WNi4Pt5 (space group #123) by r2SCAN → conventional cell volume (10 atoms) 135.6 Å³